DFT results

According to r²SCAN+rVV10, monoclinic Cu8Hg4AuSi3Te8Se8 in No. 5 has a magnetization M of 0.00 μB/atom.
At the r2SCAN level, YCoAl2 in Cmcm shows a Co–Al nearest-neighbor distance of 2.45 Å and an Y–Co nearest-neighbor distance of 2.77 Å.
At the r2SCAN level, orthorhombic TaNb4C5(103) surface in No. 71 shows a specific surface energy of 2.04 J/m².
At the r²SCAN shifted to the HSE06 gap level, tetragonal Cu4HfS4 in No. 121 shows an absorption threshold for vertical transitions at α = 1 μm⁻¹ of 2.96 eV, a theoretical absorption onset energy minus bandgap of 0.04 eV, an absorption threshold for vertical transitions at α = 10 μm⁻¹ of 3.49 eV, an absorption coefficient at 589 nm from direct transitions of 0.00 per μm and a photovoltaic efficiency limit of a 0.5 μm film from direct optical transitions of 4.9 %.
According to r²SCAN with spin–orbit coupling, KCa2AcSe4 in P2/m has a VB split-off energy of 0.34 eV, a spin splitting of the valence band of 0.00 meV, a linear-in-k valence-band spin-splitting parameter of 0.00 eV Å, an energy separation of the spin-split conduction bands of 0.00 meV and a conduction-band spin-splitting constant α of 0.00 eV Å.
In experiments on Na3PO4 (tetragonal, P-421c), the formation enthalpy is -1917 kJ/mol (298 K). At the r2SCAN level, orthorhombic tribasic sodium phosphate in No. 31 shows a formation energy from the elements of -2.36 eV atom⁻¹.
According to r2SCAN, orthorhombic V9Ga2Sn in No. 47 has a V-3d N(EF) per eV per V atom of 1.01, a Ga-4s N(EF) per eV per Ga atom of 0.014, a Ga-4p N(EF) per eV per Ga atom of 0.21, a Sn-5s N(EF) per eV per Sn atom of 0.013 and a Sn-5p N(EF) per eV per Sn atom of 0.16.
According to r2SCAN, tetragonal La2Pd3AgSn4 in No. 115 has a 400–700 nm absorption cross section per volume of a sphere in water in the small-particle limit of 22 μm²/μm³ and a 700–1350 nm absorption cross section per volume of a sphere in water in the small-particle limit of 7.6 μm²/μm³.
At the r²SCAN+rVV10 shifted to the HSE06 gap level, monoclinic Rb3Nd2DySe6 in No. 12 shows an index of refraction at 589 nm for light polarized perpendicular to the ab-plane of 2.31, a refractive index for 589 nm light polarised parallel to the b-axis of 2.48 and a refractive index na at 589 nm of 2.48.
At the r2SCAN level, hexagonal Ti6IrBi2 in No. 189 shows a rigidity modulus of 46.7 GPa, a Young's modulus of 122 GPa, a Poisson ratio of 0.31, a calculated density of 8.72 g cm⁻³, a hydrostatic bulk modulus of 107 GPa and a universal anisotropy index A^U of 0.52.
At the HSE06 level, Al on Zr's site next to W on Hf's site in HfZrO4 in Pc (an ordered alloy) shows an Eb for Fermi energy at mid-gap (energy cost of separating the pair) of 0.67 eV and an Eb for neutral pair from neutral constituents (energy cost of separating the pair) of 2.79 eV.
According to PET-OMat-S (machine-learned potential), rhombohedral LaAgNiZn in No. 160 has a single-crystal elastic constant C44 of 21.12 GPa, a Poisson's ratio νH in the Hill approximation of 0.352, an isotropic aggregate VP of 3.656 km/s, a transverse elastic wave velocity in the polycrystal of 1.746 km/s and a Debye temperature from elastic wave velocities of 213.1 K.
According to r²SCAN+rVV10 with HSE06 band edges, Li on Cd's site in CdInSbTe in R3m (in the growth that favours it most) has a ΔHf (EF = E_VBM + Eg/2) of 0.47 eV.
According to r2SCAN, tetragonal YCo9Zn2 in No. 127 has a μ_Y of -0.26 μB and a μ_Zn of -0.05 μB.
According to r²SCAN+rVV10 shifted to the HSE06 gap, monoclinic LaCuSe2 in No. 10 has a refractive index at 589 nm nearly normal to the ab plane of 3.17, a refractive index for 589 nm light polarised parallel to the b-axis of 3.34 and a principal refractive index at 589 nm (8° from a) of 3.49.
In the lab, MgAl2O4 (Fd-3m) shows a cohesive energy of 6.101 eV per atom. In the lab, MgAl2O4 (spinel, Fd-3m) shows a density of 3.6 g/cm³ (296 K). At the r2SCAN level, rhombohedral magnesium aluminum oxide in No. 160 shows a ΔE_hull of 31 meV atom⁻¹, a cohesive energy (E_coh) of 6.12 eV atom⁻¹ and a calculated density of 3.59 g cm⁻³.
According to r²SCAN+rVV10, Pr3RuCl3 in Pnma has a Pr 5d PDOS per atom integrated over occupied states of 2.0, an EF-referenced center of mass of the occupied Pr 5d partial DOS of -2.30 eV, a Ru 4d PDOS per atom integrated over occupied states of 7.4, an EF-referenced center of mass of the occupied Ru 4d partial DOS of -1.79 eV, a Cl 3p PDOS per atom integrated over occupied states of 5.4 and an EF-referenced center of mass of the occupied Cl 3p partial DOS of -5.96 eV.
According to r2SCAN, hexagonal Sc3RhIn3Si2 in No. 189 has an unscreened Drude ħω_p of 2.81 eV, a lowest plasmon frequency of 14.14 eV, a total solar absorptance of an opaque surface of 50 %, a luminous transmittance T_lum for a 10 nm thin film of 22 %, a width of the hyperbolic region of 0.00 eV and a ⟨ε2^inter⟩ (800–2500 nm) of 17.
At the r2SCAN level, U2NpZrN4 in P2/m shows a mean atoms-in-molecules (AIM) charge on U of 1.75 e, a mean atoms-in-molecules (AIM) charge on Np of 1.64 e, a mean atoms-in-molecules (AIM) charge on Zr of 2.00 e and a mean atoms-in-molecules (AIM) charge on N of -1.79 e.
According to r2SCAN, hexagonal KZnBe3F9 in No. 188 has a maximum thickness-shear electromechanical coupling coefficient k² of 0.4 %, a maximum e31,f of a clamped film of 0.09 C m⁻² and an energy harvesting figure of merit in the optimum orientation of 0.2 GPa.
At the optB86b-vdW level, orthorhombic HfMnCoPt in No. 47 (-0.5% biaxial strain parallel to (001)) shows a magnetization M of 0.94 μB/atom.
At the r²SCAN with spin–orbit coupling level, electrons in NbRhSi in Pnma (remark: The undoped crystal's own electrons and holes change the coefficient by 10 μV/K or more up to 10²¹ per cm³ at 300 K, up to 10²¹ at 600 K and up to 10²¹ at 900 K, and the second set's often at heavier doping and lower temperature too. Those values, of which some even have their sign reversed, hang on the overlap, and on giving electrons and holes the same relaxation time. HSE06 gives these bands no gap) shows an absolute Seebeck coefficient S(T = 900 K) at doping level N = 1e+18 cm⁻³ of 6 uV/K, an absolute Seebeck coefficient S(T = 900 K) at doping level N = 1e+19 cm⁻³ of 6 uV/K, an absolute Seebeck coefficient S(T = 900 K) at doping level N = 1e+20 cm⁻³ of 4 uV/K and an absolute Seebeck coefficient S(T = 900 K) at doping level N = 1e+21 cm⁻³ of -11 uV/K.
At the r2SCAN level, the (101) surface of scheelite-type LuVO4 in I41/a (ending in Lu over O) shows a theoretical surface gap of 2.94 eV.
According to r²SCAN+rVV10 with HSE06 band edges, a silver vacancy in orthorhombic Rb2AgNbS4 in No. 70 (optimal growth conditions for forming the defect) has a defect formation energy of the +1 charge state for EF at the valence band edge of 0.80 eV, a defect formation energy of the 0 charge state for EF at the valence band edge of 1.25 eV and a defect formation energy of the -1 charge state for EF at the valence band edge of 2.00 eV.
At the r2SCAN level, cubic Nd2Pt2O7 in No. 227 (remark: 4f levels left out) shows a ∂Eg/∂p of 12.2 meV/GPa, a theoretical volume deformation potential of the band gap aV of -2.46 eV, a theoretical aV (lowest direct gap) of -3.33 eV and a hydrostatic bulk modulus of 202 GPa.
According to r²SCAN+rVV10, monoclinic Co3In3P4 in No. 11 (remark: the magnetic order is undecided) has a highest magnetic moment on any atom of 0.27 μB, a saturation magnetization of 0.03 T, a magnitude of the spin polarisation of the Fermi-level density of states of 14 % and a lowest energy among non-FM spin configurations, referenced to FM of 0.0 meV per magnetic atom.
At the HSE06 level, triclinic vanadium dioxide fluoride in No. 1 shows a theoretical Eg^dir of 3.12 eV.
At the r2SCAN level, orthorhombic LaPd2Cu3 in No. 65 shows an average QTAIM atomic volume of La of 21.0 Å3, an average QTAIM atomic volume of Pd of 19.2 Å3 and an average QTAIM atomic volume of Cu of 13.3 Å3.
At the r2SCAN level, hexagonal scandium(III) selenite in No. 176 shows a r²SCAN adhesion energy per unit area on silver (001) of 0.09 J/m², a r2SCAN interface energy with Ag(001) of 1.30 J/m² and an adhesion-to-cohesion ratio for contact with silver (001) at the r²SCAN level of 0.05.
At the r2SCAN level, orthorhombic Ca2PdPt2 in No. 71 (remark: metallic, and in good metals electrons carry most of the heat) shows an electronic thermal conductivity LσT at 300 K (Wiedemann–Franz) of 43 W m⁻¹ K⁻¹, a ratio of bulk modulus to shear modulus of 2.75, a longitudinal wave speed cL of 3.98 km/s, a shear-wave speed cs of 1.97 km/s, a vm of 2.21 km/s, a Debye temperature TD of 239 K and a minimum lattice contribution to the thermal conductivity of 0.58 W m⁻¹ K⁻¹.
At the PBEsol+DMFT at 600 K with a fixed double counting level, hexagonal Ti5Ga3O in No. 193 shows a magnetic-ion share of the DMFT DOS at the gap edge where that share is smaller (0 if gapless or if a wide band sets the gap) of 0.00 %.
At the r²SCAN+rVV10 with HSE06 band edges level, potassium replacing indium in zinc-blende indium(III) phosphide (remark: further charges may be stable) shows a number of unpaired electrons per defect of charge 0 of 0.00, a number of unpaired electrons per defect of charge -1 of 1 and a number of unpaired electrons per defect of charge -2 of 0.00.